Within r2SCAN, triclinic Al1 Ga1 Se1 Te3 Zn1 [P1, triclinic] is found to have a cell volume of 203.8 Å³ and a number of atoms in the cell of 7.
Within r2SCAN+D3(BJ)-ATM, WMoSiN [Pmm2] is found to have a cell volume of 50.73 Å³ and a number of formula units Z of 1.